r2SCAN+rVV10 gives vanadium(V) fluoride (P2₁2₁2₁, #19) a mean Bader basin volume (V) of 5.9 Å³ and a mean Bader basin volume (F) of 13.8 Å³. r²SCAN predicts that Sr₂ZnPtO₆ (R-3, #148) has a mean Bader basin volume (Sr) of 15.7 Å³, a mean Bader basin volume (Zn) of 8.0 Å³, a mean Bader basin volume (Pt) of 10.9 Å³ and a mean Bader basin volume (O) of 12.3 Å³. r2SCAN+rVV10 gives AcI3 (P63/m) a mean Bader basin volume (Ac) of 25.8 Å³ and a mean Bader basin volume (I) of 45.0 Å³. r²SCAN predicts that SrMgAu₂Si₂ (P-3m1, #164) has a mean Bader basin volume (Sr) of 19.1 Å³, a mean Bader basin volume (Mg) of 5.6 Å³, a mean Bader basin volume (Au) of 28.1 Å³ and a mean Bader basin volume (Si) of 20.4 Å³. r²SCAN gives LaY₂S₄ (Cmcm, #63) a mean Bader basin volume (La) of 21.7 Å³, a mean Bader basin volume (Y) of 14.7 Å³ and a mean Bader basin volume (S) of 29.3 Å³. r²SCAN gives Hf2NbSi2 (P4/mbm) a mean Bader basin volume (Hf) of 14.5 Å³, a mean Bader basin volume (Nb) of 18.2 Å³ and a mean Bader basin volume (Si) of 19.5 Å³. r²SCAN gives VSn2 (I4/mcm) a mean Bader basin volume (V) of 13.0 Å³ and a mean Bader basin volume (Sn) of 24.9 Å³. r²SCAN predicts that Cs₃Sc(AsO₄)₂ (P-3m1, #164) has a mean Bader basin volume (Cs) of 32.2 Å³, a mean Bader basin volume (Sc) of 8.5 Å³, a mean Bader basin volume (As) of 7.4 Å³ and a mean Bader basin volume (O) of 16.3 Å³. r2SCAN+rVV10 gives K₆Au₂ICl₃ (C2/m, #12) a mean Bader basin volume (K) of 21.8 Å³, a mean Bader basin volume (Au) of 50.2 Å³, a mean Bader basin volume (I) of 56.2 Å³ and a mean Bader basin volume (Cl) of 40.3 Å³. r²SCAN predicts that Ba₄SrZn₅ (P4/mmm, #123) has a mean Bader basin volume (Ba) of 31.2 Å³, a mean Bader basin volume (Sr) of 22.6 Å³ and a mean Bader basin volume (Zn) of 36.5 Å³. r²SCAN gives Zn₂(O₂)(SeO₄)₂ (P2₁/c, #14) a mean Bader basin volume (Zn) of 11.0 Å³, a mean Bader basin volume (Se) of 8.1 Å³ and a mean Bader basin volume (O) of 16.5 Å³. r²SCAN gives Cs₃YAc₂O₆ (C2/m, #12) a mean Bader basin volume (Cs) of 31.7 Å³, a mean Bader basin volume (Y) of 13.3 Å³, a mean Bader basin volume (Ac) of 22.6 Å³ and a mean Bader basin volume (O) of 17.0 Å³. r²SCAN gives ScAu₂Ga (P6₃/mmc, #194) a mean Bader basin volume (Sc) of 11.2 Å³, a mean Bader basin volume (Au) of 23.4 Å³ and a mean Bader basin volume (Ga) of 15.7 Å³. r2SCAN+U gives CaCu₃Mn₂Ru₂O₁₂ (C2/m, #12) a mean Bader basin volume (Ca) of 10.9 Å³, a mean Bader basin volume (Cu) of 9.4 Å³, a mean Bader basin volume (Mn) of 7.3 Å³, a mean Bader basin volume (Ru) of 9.8 Å³ and a mean Bader basin volume (O) of 10.6 Å³. r²SCAN gives lithium hydroxychloride (Pnma, #62) a mean Bader basin volume (Li) of 3.3 Å³, a mean Bader basin volume (O) of 21.4 Å³, a mean Bader basin volume (H) of 2.9 Å³ and a mean Bader basin volume (Cl) of 38.6 Å³. r²SCAN predicts that Zr₅Ga₂Si (I4/mcm, #140) has a mean Bader basin volume (Zr) of 17.7 Å³, a mean Bader basin volume (Ga) of 22.4 Å³ and a mean Bader basin volume (Si) of 26.9 Å³. r²SCAN gives Zr₂Rh₂Ga₃ (C2/m, #12) a mean Bader basin volume (Zr) of 14.5 Å³, a mean Bader basin volume (Rh) of 20.7 Å³ and a mean Bader basin volume (Ga) of 15.7 Å³. r2SCAN+U+rVV10 predicts that cesium hexachlorotitanate(III) (C2/c, #15) has a mean Bader basin volume (Cs) of 37.4 Å³, a mean Bader basin volume (Ti) of 9.6 Å³ and a mean Bader basin volume (Cl) of 32.6 Å³. r²SCAN predicts that ScZrMo2C3 (Cm) has a mean Bader basin volume (Sc) of 10.0 Å³, a mean Bader basin volume (Zr) of 13.1 Å³, a mean Bader basin volume (Mo) of 15.7 Å³ and a mean Bader basin volume (C) of 12.4 Å³. r2SCAN+U predicts that manganochromite (manganese(II) chromite) has a mean Bader basin volume (Mn) of 11.8 Å³, a mean Bader basin volume (Cr) of 7.7 Å³ and a mean Bader basin volume (O) of 12.0 Å³. r²SCAN predicts that La₂ScZn₃ (P6₃/mmc, #194) has a mean Bader basin volume (La) of 25.4 Å³, a mean Bader basin volume (Sc) of 14.7 Å³ and a mean Bader basin volume (Zn) of 24.1 Å³. r²SCAN predicts that MnFe₁₄Ga (Cmmm, #65) has a mean Bader basin volume (Mn) of 11.5 Å³, a mean Bader basin volume (Fe) of 11.9 Å³ and a mean Bader basin volume (Ga) of 13.3 Å³. r²SCAN gives Fe4Ni3Pt4 (Immm) a mean Bader basin volume (Fe) of 10.4 Å³, a mean Bader basin volume (Ni) of 10.7 Å³ and a mean Bader basin volume (Pt) of 17.4 Å³. r²SCAN gives Heusler Co₂NbGa a mean Bader basin volume (Co) of 12.9 Å³, a mean Bader basin volume (Nb) of 13.1 Å³ and a mean Bader basin volume (Ga) of 13.0 Å³. r2SCAN+rVV10 gives Gd2ICl5 (Pm) a mean Bader basin volume (Gd) of 16.1 Å³, a mean Bader basin volume (I) of 42.2 Å³ and a mean Bader basin volume (Cl) of 27.0 Å³. r²SCAN predicts that SrCaHfTiO6 (F-43m) has a mean Bader basin volume (Sr) of 16.2 Å³, a mean Bader basin volume (Ca) of 13.1 Å³, a mean Bader basin volume (Hf) of 9.4 Å³, a mean Bader basin volume (Ti) of 6.5 Å³ and a mean Bader basin volume (O) of 13.6 Å³. r²SCAN predicts that LaAlS₃ (Pna2₁, #33) has a mean Bader basin volume (La) of 21.3 Å³, a mean Bader basin volume (Al) of 5.1 Å³ and a mean Bader basin volume (S) of 30.1 Å³. r2SCAN+rVV10 gives C10H7N3O (P-1) a mean Bader basin volume (C) of 9.5 Å³, a mean Bader basin volume (H) of 5.3 Å³, a mean Bader basin volume (O) of 14.2 Å³ and a mean Bader basin volume (N) of 17.9 Å³. r2SCAN+rVV10 gives C₈H₈O₄F₂ (P-1, #2) a mean Bader basin volume (C) of 8.1 Å³, a mean Bader basin volume (H) of 5.5 Å³, a mean Bader basin volume (O) of 14.8 Å³ and a mean Bader basin volume (F) of 13.9 Å³. r²SCAN gives Sc₄Ge₂C (I4/mmm, #139) a mean Bader basin volume (Sc) of 11.5 Å³, a mean Bader basin volume (Ge) of 35.6 Å³ and a mean Bader basin volume (C) of 15.6 Å³. r2SCAN+U predicts that Y₅V₂O₁₂ (C2/m, #12) has a mean Bader basin volume (Y) of 12.4 Å³, a mean Bader basin volume (V) of 6.4 Å³ and a mean Bader basin volume (O) of 13.9 Å³. r2SCAN+U gives SrNiF₄ (Cmcm, #63) a mean Bader basin volume (Sr) of 17.8 Å³, a mean Bader basin volume (Ni) of 8.5 Å³ and a mean Bader basin volume (F) of 14.0 Å³.